Simulation summary

Q: What does HSE06 hybrid DFT give for Cs2AgHoCl6 (Fm-3m) (remark: 4f levels left out)?
A: The computed minimum direct energy gap is 5.86 eV.

Task: estimate the r2SCAN meta-GGA result for TiPd<sub>3</sub>Zn<sub>2</sub> (P4/mmm).
Answer: magnetic moment 0.13 μB per atom

Q: What does SevenNet-0+D3(BJ) (machine-learned potential) give for Na2ScBiSe2S2 (P2/m) (+1.5% biaxial strain in the (001) plane)?
A: The average volume per atom is 23.1 A^3/atom.

Q: What does r²SCAN+rVV10 give for C<sub>6</sub>H<sub>18</sub>N<sub>4</sub>O<sub>4</sub> (P2<sub>1</sub>/c)?
A: The Pugh's ductility index (B/G) is 3.60, the P-wave velocity V<sub>P</sub> is 4.16 km s⁻¹, the shear sound velocity is 1.88 km s⁻¹, the Debye-averaged speed of sound is 2.12 km s⁻¹, the T<sub>Debye</sub> is 316 K and the κ<sub>ph</sub>,min is 1.1 W/mK.

Task: estimate the r2SCAN meta-GGA result for KCrSnS<sub>4</sub> (Pm) (600 K).
Answer: third-order anharmonic force in classically sampled thermal configurations as a percent of the harmonic force 24, four-phonon scattering as a percentage of all scattering of heat-carrying phonons 18 and percentage of κ<sub>lat</sub> carried by phonon coherences 12

Task: estimate the rigid-ion Morse (force field) result for cubic CaSiO<sub>3</sub> perovskite (Pm-3m) ((110) in-plane biaxial strain of +4.5%, no out-of-plane cell relaxation) (remark: without LO-TO splitting).
Answer: highest Γ-point phonon frequency 791 cm-1

Task: estimate the HSE06 hybrid DFT result for a (31-1)-oriented surface of Ca<sub>2</sub>Zr<sub>3</sub>O<sub>8</sub> (C2/m) (top layer O, then O and ZrO, from the bulk band edges).
Answer: surface ionization potential 7.51 eV

Task: estimate the r2SCAN meta-GGA result for Gd<sub>2</sub>Ge<sub>2</sub>O<sub>7</sub> (Fd-3m).
Answer: average second-order on-site IFC of Gd atoms 252 N/m, average second-order on-site IFC of Ge atoms 365 N/m and average second-order on-site IFC of O atoms 224 N/m

Task: estimate the r2SCAN meta-GGA result for Sr<sub>2</sub>AlRuO<sub>6</sub> (R-3m).
Answer: energy above the ground-state hull 55 meV/atom, E<sub>coh</sub> 5.61 eV atom⁻¹ and ρ 5.51 g/cm^3

Task: estimate the G0W0 from r²SCAN result for GeNb<sub>2</sub>O<sub>6</sub> (C2/c).
Answer: computed target G0W0 bandgap for the scissors-shifted spectrum 3.25 eV and computed G0W0 band gap 3.25 eV

Task: estimate the r2SCAN meta-GGA result for YSc<sub>5</sub>Al<sub>4</sub> (P4/mmm).
Answer: imaginary part of the interband dielectric function at 0.5 eV 53, imaginary part of the interband dielectric function at 0.75 eV 41, imaginary part of the interband dielectric function at 1 eV 31, imaginary part of the interband dielectric function at 1.25 eV 27, imaginary part of the interband dielectric function at 1.5 eV 30 and imaginary part of the interband dielectric function at 2 eV 23

Q: What does r²SCAN+U shifted to the HSE06 gap give for Sr<sub>2</sub>MnMoO<sub>6</sub> (I4/m)?
A: The computed absorption threshold measured from the band-gap energy is 0.25 eV, the energy at which direct absorption first reaches 10 per micrometre is 2.42 eV, the α at 589 nm (direct transitions only) is 1.1 per μm and the theoretical maximum power conversion efficiency of a 0.5 μm thick solar cell from direct absorption is 18.3 %.